First-principles data

According to PET-MAD-S 1.6 (machine-learned potential), CoNi3Ge2Si2 (Pm) has a volume of the unit cell of 99.73 Å³ and a number of formula units Z of 1. At the DFT-LDA level, zinc-blende SiGe (F-43m) shows a volume of the unit cell of 168.9 Å³ and a number of formula units Z of 4. At the r²SCAN+U level, NiVO4 (No. 15) shows a volume of the unit cell of 268.1 Å³ and a number of formula units Z of 4. According to EAM (force field), Ag2PdAl3 (No. 156) (remark: doubtful: it relaxed to a cell whose proportions differ from the given one's by over 8%) has a volume of the unit cell of 98.95 Å³ and a number of formula units Z of 1. According to CHGNet 0.3.0 (machine-learned potential), WC-type NbN has a volume of the unit cell of 22.23 Å³ and a number of atoms in the cell of 2. At the r²SCAN+rVV10 level, Sr2ZnO2Cl2 (No. 139) shows a volume of the unit cell of 248.1 Å³, a number of atoms in the cell of 14 and a volume per atom of 17.72 Å³. At the r2SCAN meta-GGA level, NiAs-type NbS shows a volume of the unit cell of 62.44 Å³, a number of formula units Z of 2 and a volume per atom of 15.61 Å³. At the PET-OMat-S (machine-learned potential) level, orthorhombic FeS2 shows a volume of the unit cell (Z = 2) of 81.39 Å³ and a volume per atom of 13.56 Å³. According to DFT (PBEsol), BaCaSeTe (R3m) has a volume of the unit cell (hexagonal axes) of 396.6 Å³ and a number of atoms in the cell of 12. According to rev-vdW-DF2, Sn2VSe4Te2 (P3m1) (remark: doubtful: it relaxed to a cell whose proportions differ from the given one's by over 8%) has a volume of the unit cell of 229.1 Å³, a number of formula units Z of 1 and a volume per atom of 25.46 Å³. At the r2SCAN meta-GGA level, SmRu2Si2 (No. 139) shows a volume of the unit cell (10 atoms) of 169.4 Å³ and a volume per atom of 16.94 Å³. According to r2SCAN meta-GGA, LaNiCuSi (No. 186) has a volume of the unit cell of 144.6 Å³ and a number of formula units Z of 2. According to r²SCAN+rVV10, KHf3Bi5 (No. 191) has a volume of the unit cell (9 atoms) of 286.1 Å³. According to DFT (PBEsol), SrCaMgS3 (No. 15) has a volume of the unit cell (Z = 4) of 532.4 Å³. According to DFT (PBEsol), Ti3O4 (No. 139) has a volume of the unit cell (Z = 2) of 136.1 Å³ and a volume per atom of 9.720 Å³. At the PET-OMat-S (machine-learned potential) level, Ag3TaSSe3 (No. 160) shows a volume of the unit cell (hexagonal axes) of 724.6 Å³ and a number of formula units Z of 3. At the r2SCAN meta-GGA level, Mg2Ge2PN3 (No. 5) shows a volume of the unit cell of 220.2 Å³, a number of formula units Z of 2 and a volume per atom of 13.76 Å³. At the DFT-LDA level, Fe3SnCd2 (No. 123) (remark: doubtful: it relaxed to a cell whose proportions differ from the given one's by over 8%) shows a volume of the unit cell of 86.77 Å³, a number of formula units Z of 1 and a volume per atom of 14.46 Å³. According to r2SCAN meta-GGA, Ti2Fe3P (P63/mmc) has a volume of the unit cell of 152.0 Å³ and a number of atoms in the cell of 12. At the r2SCAN meta-GGA level, Ba3MnFe2O9 (No. 186) shows a volume of the unit cell (Z = 2) of 378.9 Å³. At the rev-vdW-DF2 level, W4S4Te3Se (No. 8) shows a volume of the unit cell (24 atoms) of 502.0 Å³ and a volume per atom of 20.92 Å³. According to MACE-MPA-0 (machine-learned potential), Cd4Bi6O13 (No. 38) has a volume of the unit cell (46 atoms) of 756.0 Å³ and a volume per atom of 16.43 Å³. At the DFT (PBE) level, GaInSb2 (C2/m) shows a volume of the unit cell of 209.1 Å³, a number of formula units Z of 2 and a volume per atom of 26.14 Å³. At the HSE06 hybrid DFT level, CdZn2Se3 (No. 9) shows a volume of the unit cell (24 atoms) of 598.8 Å³. At the rSCAN level, SrCuNiP2 (No. 119) shows a volume of the unit cell of 158.2 Å³ and a number of formula units Z of 2. At the vdW-DF2 level, simple cubic As shows a volume of the unit cell (1 atom) of 24.24 Å³ and a volume per atom of 24.24 Å³. According to PET-OMat-S (machine-learned potential), AgCuAl (F-43m) has a volume of the unit cell (Z = 4) of 207.3 Å³. According to OFR2, KCuC2 (C2/m) has a volume of the unit cell (8 atoms) of 173.0 Å³. According to r2SCAN meta-GGA, NaYO2 (No. 194) has a volume of the unit cell (Z = 2) of 112.1 Å³. At the MACE-MPA-0 (machine-learned potential) level, LaLuAl2O6 (No. 155) shows a volume of the unit cell (hexagonal axes, 30 atoms) of 319.1 Å³. According to optPBE-vdW, Mg2PbI6 (No. 12) has a volume of the unit cell of 706.3 Å³, a number of formula units Z of 2 and a volume per atom of 39.24 Å³. At the r2SCAN meta-GGA level, InNb6Te3Se5 (No. 174) shows a volume of the unit cell of 328.5 Å³ and a number of atoms in the cell of 15.